BeSe(110) covered by Ag(111); r2SCAN+rVV10 (remark: this method failed a lab check: work of separation); work of separation 0.658 J/m^2
ScAl$_3$N$_4$(010) [wurtzite (11-20)] covered by YCuO$_2$(10-10); r2SCAN+rVV10; work of separation 1.69 J/m^2; shortest nearest-neighbor distance across the interface 1.76 Å; interfacial dipole shift 0.07 eV